First-principles data

SrMg5P4 (P-3m1, trigonal) was studied in r2SCAN+rVV10, where its conventional cell volume equals 210.5 Å³ and its number of formula units Z equals 1. Pd8CuAgIn6 (I4/mmm) was studied in SevenNet-l3i5 (machine-learned potential), where its conventional cell volume (Z = 2) equals 556.5 Å³. Nb2B (P42/mnm, tetragonal) was studied in r2SCAN, where its conventional cell volume equals 91.86 Å³, its number of formula units Z equals 2 and its volume per atom equals 15.31 Å³. Within PBE, Ti2H3 (P42/nnm, tetragonal) is found to have a conventional cell volume of 83.50 Å³, a number of atoms in the cell of 10 and a volume per atom of 8.350 Å³. GaTeF (Cmce, orthorhombic) was studied in r2SCAN+rVV10, where its conventional cell volume (24 atoms) equals 635.0 Å³. Within HSE06, Nb2CuRh (C2/m) is found to have a conventional cell volume (24 atoms) of 362.3 Å³. LiIrPtAl (F-43m, cubic) was studied in PBEsol, where its conventional cell volume (Z = 4) equals 204.2 Å³. Zr4CoPt (P4/mcc, tetragonal) was studied in PET-OMat-S (machine-learned potential), where its conventional cell volume (Z = 2) equals 233.8 Å³ and its volume per atom equals 19.48 Å³. Within r2SCAN-L, cubic Laves phase HfW2 is found to have a conventional cell volume (24 atoms) of 439.8 Å³. Within PBEsol, Pt4GeSi3 (Pm) is found to have a conventional cell volume of 122.8 Å³ and a number of formula units Z of 1. Within SevenNet-l3i5 (machine-learned potential), LiBeIrCu (F-43m, cubic) is found to have a conventional cell volume (Z = 4) of 176.1 Å³. B6As5Sb (Pm, monoclinic) was studied in LDA, where its conventional cell volume equals 168.8 Å³, its number of atoms in the cell equals 12 and its volume per atom equals 14.07 Å³.